{"compound": "YSbO4", "space_group": "P21/c", "method": "DFT-r2SCAN", "highest phonon frequency [cm-1]": 796, "highest longitudinal phonon frequency at gamma [cm-1]": 796}
{"compound": "TiIrSi", "space_group": "Pnma", "method": "DFT-r2SCAN", "highest phonon frequency [cm-1]": 457, "mean phonon frequency [cm-1]": 233, "Debye temperature of the mean phonon frequency [K]": 448, "widest phonon gap [cm-1]": 61, "zero point energy [meV/atom]": 43.4, "isochoric specific heat at 298 K [J/(g K)]": 0.246}
{"compound": "SrCuAs", "space_group": "P63/mmc", "method": "DFT-r2SCAN", "remark": "may be too low, without LO-TO splitting", "highest phonon frequency [cm-1]": 220}
{"compound": "NaInTe2", "space_group": "I4/mcm", "method": "r2SCAN+rVV10", "highest phonon frequency [cm-1]": 199, "mean phonon frequency [cm-1]": 96, "Debye temperature of the mean phonon frequency [K]": 184, "widest phonon gap [cm-1]": 0, "zero point energy [meV/atom]": 17.8, "isochoric specific heat at 298 K [J/(g K)]": 0.248}